When Pd3PtIn2 (space group Cmmm) is calculated with DFT (r2SCAN), the E_above_hull is 41 meV per atom, the E_coh is 4.31 eV/atom, the density of states at the Fermi energy is 0.31 per eV per atom, the Sommerfeld parameter γ from the bare DOS at E_F is 4.32 mJ/(mol K²), the density ρ is 12.45 g/cm3 and the E_form (SOC) is -0.504 eV/atom.
We ran PBEsol+DMFT on the (100) surface of LaRhNiGa2 (space group P4/nmm) (4.3 Å film) and found that its electronic specific-heat coefficient γ is 4.480 mJ/(mol K²).
When Cd4SeS3 (space group Pmn21) is calculated with r²SCAN+rVV10, the isochoric heat capacity C_V at T = 50 K is 75.2 J/(mol K), the isochoric heat capacity C_V at T = 100 K is 128.0 J/(mol K), the isochoric heat capacity C_V at T = 200 K is 173.6 J/(mol K), the isochoric heat capacity C_V at T = 298 K is 186.4 J/(mol K), the isochoric heat capacity C_V at T = 600 K is 196.0 J/(mol K) and the isochoric heat capacity C_V at T = 1000 K is 198.4 J/(mol K).
When Ag3InGa9 (space group C2/m) is calculated with DFT (r2SCAN), the E_above_hull is 166 meV per atom, the E_coh is 2.66 eV/atom, the density of states at the Fermi energy is 0.36 per eV per atom, the Sommerfeld parameter γ from the bare DOS at E_F is 10.9 mJ/(mol K²) and the density ρ is 7.07 g/cm3.
When ScRh3As2 (space group C2/m) is calculated with DFT (r2SCAN), the E_above_hull is 55 meV per atom, the E_coh is 5.17 eV/atom, the density of states at the Fermi energy is 0.32 per eV per atom, the Sommerfeld parameter γ from the bare DOS at E_F is 4.50 mJ/(mol K²) and the density ρ is 8.71 g/cm3.
When Mn2Pd8Si (space group Immm) is calculated with DFT (r2SCAN), the E_above_hull is 56 meV per atom, the E_coh is 4.41 eV/atom, the density of states at the Fermi energy is 0.29 per eV per atom, the Sommerfeld parameter γ from the bare DOS at E_F is 7.6 mJ/(mol K²) and the density ρ is 9.91 g/cm3.
When IrMoO5 (space group P-1) is calculated with PET-OMat, harmonic, at constant volume, on a structure that the potential relaxed and DFT didn't, the harmonic heat capacity at 298 K by a learned potential is 128.1 J/(mol K).
We ran DFT (r2SCAN) on ZrNb (space group P4/nmm) and found that its E_above_hull is 55 meV per atom, its E_coh is 6.01 eV/atom, its density of states at the Fermi energy is 1.38 per eV per atom, its Sommerfeld parameter γ from the bare DOS at E_F is 6.52 mJ/(mol K²) and its density ρ is 7.43 g/cm3. Measurements on Nb0.5Zr0.5 (alloy, Im-3m) find a Sommerfeld coefficient of 8.5 mJ/(mol K²) (polycrystal, arc-melted, annealed at 1000 C).
We ran r²SCAN+rVV10 on Y6InGe2Te3 (space group C2/m) and found that its E_above_hull is 73 meV per atom, its E_coh is 4.97 eV/atom, its density of states at the Fermi energy is 0.32 per eV per atom, its Sommerfeld parameter γ from the bare DOS at E_F is 9.0 mJ/(mol K²), its density ρ is 5.79 g/cm3 and its E_form (SOC) is -1.274 eV/atom.
We ran DFT (r2SCAN) on BaIrIn4 (space group Pmma) and found that its isochoric heat capacity C_V at T = 50 K is 81.0 J/(mol K), its isochoric heat capacity C_V at T = 100 K is 124.2 J/(mol K), its isochoric heat capacity C_V at T = 200 K is 142.2 J/(mol K), its isochoric heat capacity C_V at T = 298 K is 146.4 J/(mol K), its isochoric heat capacity C_V at T = 600 K is 148.8 J/(mol K) and its isochoric heat capacity C_V at T = 1000 K is 149.4 J/(mol K).
We ran DFT (r2SCAN) on TiFeRhSi (space group F-43m) and found that its E_above_hull is 62 meV per atom, its E_coh is 5.57 eV/atom, its density of states at the Fermi energy is 0.30 per eV per atom, its Sommerfeld parameter γ from the bare DOS at E_F is 2.84 mJ/(mol K²) and its density ρ is 7.63 g/cm3.
When spinel NiFe2S4 is calculated with DFT (r2SCAN), the E_above_hull is 67 meV per atom, the E_coh is 4.16 eV/atom, the density of states at the Fermi energy is 0.39 per eV per atom, the Sommerfeld parameter γ from the bare DOS at E_F is 6.37 mJ/(mol K²) and the density ρ is 4.75 g/cm3.
We ran DFT (r2SCAN) on Y5Co2Sb (space group Fmmm) and found that its E_above_hull is 39 meV per atom, its E_coh is 4.47 eV/atom, its density of states at the Fermi energy is 0.51 per eV per atom, its Sommerfeld parameter γ from the bare DOS at E_F is 9.68 mJ/(mol K²), its density ρ is 5.72 g/cm3 and its E_form (SOC) is -0.397 eV/atom.
We ran DFT (r2SCAN) on Ca4ScPd5 (space group P4/mmm) and found that its E_above_hull is 12 meV per atom, its E_coh is 4.00 eV/atom, its density of states at the Fermi energy is 0.41 per eV per atom, its Sommerfeld parameter γ from the bare DOS at E_F is 9.8 mJ/(mol K²) and its density ρ is 5.90 g/cm3.
We ran PBEsol+DMFT on TiGaSi (space group Cmcm) (ε_[010] = +0.8%, uniaxial) and found that its electronic specific-heat coefficient γ is 4.260 mJ/(mol K²).
We ran DFT (r2SCAN) on LaMg15 (space group P-6m2) and found that its E_above_hull is 77 meV per atom, its E_coh is 1.83 eV/atom, its density of states at the Fermi energy is 0.43 per eV per atom, its Sommerfeld parameter γ from the bare DOS at E_F is 16.2 mJ/(mol K²) and its density ρ is 2.17 g/cm3.
We ran PBEsol+DMFT on NbB4 (space group P6_3/mmc) and found that its electronic specific-heat coefficient γ is 3.965 mJ/(mol K²).
When BaPd3O4 (space group Pm-3n) is calculated with DFT (r2SCAN), the E_above_hull is 46 meV per atom, the E_coh is 4.37 eV/atom, the density of states at the Fermi energy is 0.15 per eV per atom, the Sommerfeld parameter γ from the bare DOS at E_F is 2.88 mJ/(mol K²) and the density ρ is 8.11 g/cm3.
We ran DFT (r2SCAN) on BaLaBS4 (space group P2_1/m) and found that its phonon entropy S_ph(50 K) is 27.3 J/(mol K), its phonon entropy S_ph(100 K) is 74.2 J/(mol K), its phonon entropy S_ph(200 K) is 152.6 J/(mol K), its phonon entropy S_ph(298 K) is 210.0 J/(mol K), its phonon entropy S_ph(600 K) is 322.7 J/(mol K) and its phonon entropy S_ph(1000 K) is 409.5 J/(mol K).
We ran r²SCAN+rVV10 on SrBr2 (space group Pnma) and found that its phonon entropy S_ph(50 K) is 24.3 J/(mol K), its phonon entropy S_ph(100 K) is 60.6 J/(mol K), its phonon entropy S_ph(200 K) is 107.4 J/(mol K), its phonon entropy S_ph(298 K) is 136.2 J/(mol K), its phonon entropy S_ph(600 K) is 188.1 J/(mol K) and its phonon entropy S_ph(1000 K) is 226.2 J/(mol K). In the lab, SrBr2 (P4/n) shows a standard entropy of 135.1 J/(mol K) (298 K).
When Sn5S6 (space group C2/m) is calculated with r²SCAN+rVV10, the E_above_hull is 91 meV per atom, the E_coh is 3.68 eV/atom, the density of states at the Fermi energy is 0.31 per eV per atom, the Sommerfeld parameter γ from the bare DOS at E_F is 8.1 mJ/(mol K²), the density ρ is 4.88 g/cm3 and the E_form (SOC) is -0.421 eV/atom.
When CuCo2Sn2 (space group Pmma) is calculated with PBEsol+DMFT, the electronic specific-heat coefficient γ is 13.755 mJ/(mol K²).